First-principles data

Formula, Symmetry, Functional, Result
Ca2N2S, C2/c, DFT (r2SCAN), elastic tensor component C11 103 GPa; elastic tensor component C12 45.1 GPa; elastic tensor component C13 53.3 GPa; elastic tensor component C22 101 GPa; elastic tensor component C23 41.3 GPa; elastic tensor component C33 93.5 GPa
Al1 Ge3 Ni4 Y2, "P4̄m2, #115", DFT (r2SCAN), elastic tensor component C11 220 GPa; elastic tensor component C12 63.6 GPa; elastic tensor component C13 110 GPa; elastic tensor component C33 192 GPa; elastic tensor component C44 67.0 GPa; elastic tensor component C66 47.2 GPa
Al2 Ca1 Se4, "Cccm, #66", r2SCAN+rVV10, elastic tensor component C11 119 GPa; elastic tensor component C12 21.2 GPa; elastic tensor component C13 21.1 GPa; elastic tensor component C22 64.8 GPa; elastic tensor component C23 18.3 GPa; elastic tensor component C33 69.2 GPa
Ba₂In₂O₅ (barium indium oxide), "Ima2, #46", DFT (r2SCAN), elastic tensor component C44 41.1 GPa; elastic tensor component C55 43.4 GPa; elastic tensor component C66 47.2 GPa
Ba2P7Cl, P21/m, r2SCAN+rVV10, elastic tensor component C44 15.2 GPa; elastic tensor component C55 22.8 GPa; elastic tensor component C66 16.2 GPa; elastic tensor component C15 -4.5 GPa; elastic tensor component C25 -0.3 GPa; elastic tensor component C35 -0.7 GPa
Ir2 Ta1 Zr1, "Amm2, #38", DFT (r2SCAN), elastic tensor component C11 404 GPa; elastic tensor component C12 192 GPa; elastic tensor component C13 203 GPa; elastic tensor component C22 324 GPa; elastic tensor component C23 121 GPa; elastic tensor component C33 397 GPa
SrCaPdGa, Amm2, DFT (r2SCAN), elastic tensor component C11 62.3 GPa; elastic tensor component C12 27.4 GPa; elastic tensor component C13 20.9 GPa; elastic tensor component C22 51.6 GPa; elastic tensor component C23 28.0 GPa; elastic tensor component C33 44.8 GPa
In3 Mg2 Mn1 S8, "C2/m, #12", DFT (r2SCAN), elastic tensor component C44 22.1 GPa; elastic tensor component C55 24.6 GPa; elastic tensor component C66 29.5 GPa; elastic tensor component C15 -13.8 GPa; elastic tensor component C25 11.6 GPa; elastic tensor component C35 -0.9 GPa